Q: What does HSE06 give for F on O's site next to interstitial O in HfZrO4 (Pc) (an ordered alloy) (remark: the host may rearrange around F_O–O_i(-3))?
A: The total magnetisation (charge state -3) is 0 μB.

Q: What does HSE06 give for the point defect Sr_Hf in monoclinic hafnium oxide (P21/c) (remark: the host may rearrange around Sr_Hf(+2))?
A: The total magnetisation (charge state +2) is 2 μB.

Q: What does HSE06 give for V_In–Cd_In in indium phosphide (InP) (remark: Cd_In–v_In(0) can rearrange into a lower defect; the host may rearrange around Cd_In–v_In(0); Cd_In–v_In can rearrange into a lower defect)?
A: The total magnetisation (charge state 0) is 0 μB.

Q: What does HSE06 give for a vacancy of Si next to interstitial O in 4H-SiC (P63mc) (remark: v_Si–O_i(-2) can rearrange into a lower defect; v_Si–O_i can rearrange into a lower defect)?
A: The total magnetisation (charge state -2) is 0 μB.

Q: What does HSE06 give for Sc_Ga–Ge_Ga in gallium nitride (GaN)?
A: The total magnetisation (charge state +1) is 0 μB.